DFT results

Cs3Rb2(SCN)5 [P1] was studied in r2SCAN, where its volume of the unit cell equals 526.2 Å³ and its number of formula units Z equals 1.